First-principles data

## Ca2Cu3ZnGa4 (space group P-4m2, #115)
r2SCAN results
Ca 3d partial density of states at the Fermi level per eV per Ca atom: 0.40
Cu 3d partial density of states at the Fermi level per eV per Cu atom: 0.11
Zn 3d partial density of states at the Fermi level per eV per Zn atom: 0.016
Ga 4s partial density of states at the Fermi level per eV per Ga atom: 0.044
Ga 4p partial density of states at the Fermi level per eV per Ga atom: 0.53

## Bi2Te3 monolayer contacted by ZrTe2
r2SCAN+rVV10 results
work of adhesion W_adh for rigid separation: 0.253 J m-2
height of the monolayer above the substrate surface: 3.56 Å
contact work function: 4.95 eV
E_vac(with sheet) − E_vac(without sheet): -0.0849 eV